{"formula": "LuHfNbO6", "sg": "Cc", "xc": "HSE", "calculated Eg^dir [eV]": 5.20, "density [g/cc]": 8.26, "formation energy with respect to competing phases [meV per atom]": 52}
{"formula": "W4Si8N16Se3", "sg": "Pc", "xc": "HSE", "calculated Eg^dir [eV]": 2.56}
{"formula": "rhombohedral ScInSi2Te6", "sg": "R3", "xc": "r²SCAN", "calculated Eg^dir [eV]": 1.24}
{"formula": "cubic Tl2IBr", "sg": "Fm-3m", "xc": "HSE", "calculated Eg^dir [eV]": 2.35}
{"formula": "NaRhGeO4", "sg": "Pnma", "xc": "r²SCAN", "calculated Eg^dir [eV]": 1.62}
{"formula": "monoclinic Mg2CdAs2", "sg": "Pm", "xc": "HSE", "calculated Eg^dir [eV]": 0.79}
{"formula": "monoclinic lithium scandium tetrafluoride", "sg": "P2/c", "xc": "r²SCAN", "calculated Eg^dir [eV]": 7.34}
{"formula": "orthorhombic NaGaSeS", "sg": "Fmmm", "xc": "r2SCAN+rVV10", "calculated Eg^dir [eV]": 2.71}
{"formula": "Th2CoAuPb2", "sg": "I-42d", "xc": "r²SCAN", "calculated Eg^dir [eV]": 0.58}
{"formula": "orthorhombic KLi5Se3", "sg": "Amm2", "xc": "HSE", "calculated Eg^dir [eV]": 3.73}
{"formula": "orthorhombic UTeO6", "sg": "Cmcm", "xc": "HSE06+D3", "calculated Eg^dir [eV]": 3.52, "density [g/cc]": 5.62, "formation energy with respect to competing phases [meV per atom]": 17}
{"formula": "monoclinic K2Tl4(CO3)3", "sg": "Cm", "xc": "HSE", "calculated Eg^dir [eV]": 4.38}